{"compound": "La2YTe4", "space_group": "I-42d, tetragonal", "method": "r²SCAN+rVV10", "unit cell volume (28 atoms) [Å³]": 868.0}